Simulation summary

hexagonal S3 Te1 Ti4 (P-6m2, #187)
functional: MACE-MPA-0 (machine-learned potential)
unit-cell volume: 129.5 Å³
number of atoms in the cell: 8

trigonal intermetallic BaInBi (P3m1, #156)
functional: DFT (r2SCAN)
cell volume V: 114.0 Å³
number of atoms in the cell: 3

rhombohedral Be2 O6 Sr1 Te1 (R-3, #148)
functional: DFT (r2SCAN)
volume of the unit cell (hexagonal axes): 358.2 Å³
number of formula units Z: 3
volume per atom: 11.94 Å³

orthorhombic intermetallic Ca4RhSn3 (Pmm2, #25)
functional: SevenNet-l3i5 (machine-learned potential)
conventional cell volume: 231.9 Å³
number of atoms in the cell: 8
volume per atom: 28.99 Å³

rhombohedral yttrium scandium selenide (YScSe2) (R3m, #160)
functional: DFT (r2SCAN)
unit cell volume (hexagonal axes): 267.6 Å³
number of formula units Z: 3

Cs2ThSe3 (Cmcm)
functional: r2SCAN+rVV10
unit cell volume: 1012 Å³
number of atoms in the cell: 24

alpha-nitrogen (Pa-3, #205)
functional: PET-MAD-S 1.6+D3(BJ) (machine-learned potential)
unit cell volume: 173.1 Å³
number of atoms in the cell: 8

CeGd4P5 (C2/m)
functional: DFT (r2SCAN)
cell volume V (20 atoms): 480.8 Å³

Sr3Pd3Zn (Cmcm)
functional: DFT (r2SCAN)
cell volume (Z = 4): 701.1 Å³

tetragonal yttrium manganese nickel germanide (YMnNiGe2) (I-4m2, #119)
functional: GAM
remark: doubtful
volume of the conventional unit cell (10 atoms): 171.7 Å³

cubic cesium cobalt fluoride (Cs3CoF6) (Fm-3m, #225)
functional: DFT (PBE)
remark: not the ground state
unit-cell volume (Z = 4): 880.1 Å³
volume per atom: 22.00 Å³

cubic calcium tungsten indium oxide (Ca2WInO6) (Fm-3m, #225)
functional: DFT (PBEsol)
cell volume V: 519.3 Å³
number of formula units Z: 4

Ag2GaAlSe4 (I-42m)
functional: hybrid DFT (HSE06)
cell volume: 398.7 Å³
number of formula units Z: 2
volume per atom: 24.92 Å³

trigonal intermetallic Fe7Ni2 (P-3m1, #164)
functional: DFT (PBEsol)
cell volume V: 99.82 Å³
number of formula units Z: 1

tetragonal intermetallic Pd5Al (P4/mmm, #123)
functional: DFT (PBEsol)
unit cell volume (6 atoms): 86.02 Å³

LaZn4 (Cmcm)
functional: DFT (r2SCAN)
unit cell volume (Z = 4): 386.7 Å³